DFT results

compound  symmetry  functional  result
BaMnFeF7  Cc  r2SCAN+U  distance to the convex hull 14 meV atom⁻¹; mass per unit volume 4.69 g/cm3
La5O4(SeO3)2Cl3  C2/m  r2SCAN  distance to the convex hull 13 meV atom⁻¹; cohesive energy 5.69 eV per atom; mass per unit volume 5.01 g/cm3
Fr3UF7  Cm  r2SCAN+U  distance to the convex hull 8 meV atom⁻¹; mass per unit volume 6.24 g/cm3
SrMnN2  Cmce  r2SCAN  distance to the convex hull 36 meV atom⁻¹; cohesive energy 4.45 eV per atom; mass per unit volume 4.95 g/cm3